Calculated properties

Compound & Symmetry & Functional & Remark & Ionisation energy of a free-standing layer [eV] & Theoretical difference between the minimum direct gap and the fundamental band gap of the freestanding monolayer [eV] & Theoretical bulk-to-monolayer band-gap widening [eV] & Vacuum potential step across an isolated monolayer [eV] \\
\hline
PmHBr$_2$ & P6$_3$/mmc & rev-vdW-DF2 & 4f levels left out & 7.10 & 0.08 & 0.39 & 0.00 \\